Computed values

According to r2SCAN, WTiN2 in P4/mmm has a unit-cell volume (4 atoms) of 39.36 Å³. At the r2SCAN level, MnLiC in P4/nmm shows a unit-cell volume (Z = 2) of 65.70 Å³. At the r2SCAN+rVV10 level, BaSiS3 in C2/c shows a unit-cell volume (Z = 12) of 1750 Å³. According to r2SCAN, LaAuSn in P63mc has a unit-cell volume (Z = 2) of 175.0 Å³. At the r2SCAN level, Ni in P63/mmc shows a unit-cell volume of 42.20 Å³ and a number of atoms in the cell of 4. According to r2SCAN+D4, As2Te2S in R-3m has a unit-cell volume (hexagonal axes, 15 atoms) of 386.7 Å³. At the r2SCAN+U level, neodymium orthoferrite (FeNdO3) shows a unit-cell volume (Z = 4) of 238.8 Å³. At the r2SCAN+U level, In3PuCl6 in P21/c shows a unit-cell volume of 646.8 Å³ and a number of atoms in the cell of 20. At the LDA level, PdLi5 in P-62m shows a unit-cell volume of 89.56 Å³ and a number of formula units Z of 1. According to r2SCAN+SOC, WMoV3 in Cmcm has a unit-cell volume of 282.9 Å³, a number of formula units Z of 4 and a volume per atom of 14.14 Å³. At the PBEsol level, Cu2Cs2SSe in Amm2 shows a unit-cell volume of 406.7 Å³, a number of formula units Z of 2 and a volume per atom of 33.89 Å³. At the HSE06 level, NbTi3CN3 in P4mm shows a unit-cell volume (8 atoms) of 78.35 Å³ and a volume per atom of 9.794 Å³. According to r2SCAN+rVV10, ScGaI in P-3m1 has a unit-cell volume of 154.5 Å³ and a number of formula units Z of 2. At the r2SCAN level, PbCaN2 in I-42d shows a unit-cell volume (16 atoms) of 277.6 Å³. At the r2SCAN level, Al3Ga9O17 in R3m shows a unit-cell volume (hexagonal axes, 87 atoms) of 1007 Å³. At the r2SCAN level, L12 PtCo3 shows a unit-cell volume of 48.84 Å³ and a number of formula units Z of 1. At the r2SCAN level, chalcopyrite AlAgTe2 shows a unit-cell volume of 490.8 Å³ and a number of formula units Z of 4. At the r2SCAN+D3(BJ) level, Mg4Nb2O9 in P63/m shows a unit-cell volume (30 atoms) of 327.4 Å³. At the rev-vdW-DF2 level, GeBiSbTe4 in R3m shows a unit-cell volume (hexagonal axes, 21 atoms) of 668.6 Å³ and a volume per atom of 31.84 Å³. At the PW91 level, B1 ScN shows a unit-cell volume of 92.03 Å³, a number of atoms in the cell of 8 and a volume per atom of 11.50 Å³. According to SevenNet-0 (machine-learned potential), InAg2LaO4 in P-3m1 has a unit-cell volume of 141.9 Å³ and a number of atoms in the cell of 8. According to LDA, S in P3121 has a unit-cell volume of 63.76 Å³ and a number of atoms in the cell of 3. According to PBEsol, Ti4NbTaHf2O16 in Imm2 has a unit-cell volume (48 atoms) of 540.4 Å³. At the r2SCAN level, Be4K3As4 in P-6m2 shows a unit-cell volume of 269.2 Å³ and a number of atoms in the cell of 11.